Simulation summary

At the DFT (r2SCAN) level, aluminum oxide hydroxide in Pnma, No. 62 shows a volume of the conventional unit cell of 240.0 Å³ and a number of formula units Z of 8.
At the r2SCAN+rVV10 level, Sr$_{5}$Sb$_{2}$O$_{2}$ in Ima2, No. 46 shows a volume of the conventional unit cell of 1053 Å³, a number of formula units Z of 4 and a volume per atom of 29.24 Å³.
According to DFT (r2SCAN), Ag$_{2}$CuIn in P-6m2, No. 187 has a volume of the conventional unit cell of 70.00 Å³, a number of formula units Z of 1 and a volume per atom of 17.50 Å³.
At the r2SCANh level, BeCdGe$_{2}$P$_{4}$ in I-4, No. 82 shows a volume of the conventional unit cell (Z = 2) of 316.5 Å³.
At the PET-OMAD-S (machine-learned potential) level, Ti5Ta in P-62m shows a volume of the conventional unit cell of 101.4 Å³ and a number of atoms in the cell of 6.
At the PET-OMat-S (machine-learned potential) level, Zr$_{2}$NiSi$_{2}$ in C2/m, No. 12 shows a volume of the conventional unit cell of 322.5 Å³, a number of atoms in the cell of 20 and a volume per atom of 16.13 Å³.
At the DFT-LDA level, FeNi$_{3}$S$_{4}$ in P-43m, No. 215 shows a volume of the conventional unit cell of 121.8 Å³ and a number of formula units Z of 1.
At the DFT (PBE) level, Mg2SiO4 in Fd-3m shows a volume of the conventional unit cell of 541.5 Å³ and a number of atoms in the cell of 56.
At the hybrid DFT (HSE06) level, ZrTiFe2Ir2Ga2 in P-4m2 shows a volume of the conventional unit cell (8 atoms) of 111.8 Å³.
At the PET-OMat-S (machine-learned potential) level, CaNi$_{2}$Pd$_{2}$Ga$_{6}$ in Amm2, No. 38 shows a volume of the conventional unit cell (22 atoms) of 359.4 Å³.
According to DFT (r2SCAN), Hg$_{2}$SnF$_{6}$ in I4/mmm, No. 139 has a volume of the conventional unit cell (Z = 2) of 267.1 Å³.
According to r2SCAN+rVV10, Sb$_{4}$Se$_{3}$S$_{3}$ in P2$_{1}$/m, No. 11 has a volume of the conventional unit cell (20 atoms) of 528.0 Å³ and a volume per atom of 26.40 Å³.
At the DFT (r2SCAN) level, NaGeP in R3m, No. 160 shows a volume of the conventional unit cell (hexagonal axes, 9 atoms) of 193.8 Å³.
According to rev-vdW-DF2, CoPtGe2Si2 in R-3m has a volume of the conventional unit cell (hexagonal axes, 18 atoms) of 279.5 Å³ and a volume per atom of 15.53 Å³.
At the DFT (r2SCAN) level, BaTa$_{2}$O$_{3}$(AsO$_{4}$)$_{2}$ in R-3m, No. 166 shows a volume of the conventional unit cell (hexagonal axes) of 745.9 Å³ and a number of formula units Z of 3.
At the PET-OMAD-S (machine-learned potential) level, Hf$_{2}$AuC in R3m, No. 160 shows a volume of the conventional unit cell (hexagonal axes) of 192.0 Å³, a number of formula units Z of 3 and a volume per atom of 16.00 Å³.
According to SevenNet-l3i5 (machine-learned potential), Mg$_{3}$Ta$_{2}$NbPt$_{6}$ in Cmmm, No. 65 has a volume of the conventional unit cell of 401.0 Å³ and a number of atoms in the cell of 24.
At the DFT (r2SCAN) level, lead selenate in Pmn2$_{1}$, No. 31 shows a volume of the conventional unit cell of 194.8 Å³ and a number of atoms in the cell of 12.
According to MACE-MPA-0+D3(BJ) (machine-learned potential), sodium niobium oxide in R3c, No. 161 has a volume of the conventional unit cell (hexagonal axes) of 367.7 Å³ and a number of formula units Z of 6.
According to MACE-MPA-0 (machine-learned potential), Zr$_{4}$IrRhCo$_{2}$ in Amm2, No. 38 has a volume of the conventional unit cell (Z = 2) of 282.0 Å³ and a volume per atom of 17.63 Å³.
According to DFT (PBEsol), NaLuRhSb in P-43m, No. 215 has a volume of the conventional unit cell of 324.8 Å³ and a number of formula units Z of 4.
At the PET-MAD-S 1.6 (machine-learned potential) level, Ge3O4 in Pbam shows a volume of the conventional unit cell of 183.8 Å³ and a number of atoms in the cell of 14.
At the DFT (r2SCAN) level, UAu2Si2 in P4/nmm (remark: not the ground state) shows a volume of the conventional unit cell (Z = 2) of 188.4 Å³.
At the DFT (PBEsol) level, CaCoOS in Cmc2$_{1}$, No. 36 shows a volume of the conventional unit cell of 249.1 Å³ and a number of atoms in the cell of 16.